DFT results

formula; symmetry; functional; volume of the conventional unit cell (6 atoms) [Å³]
RhO2; P42/mnm; GGA-PBEsol; 61.38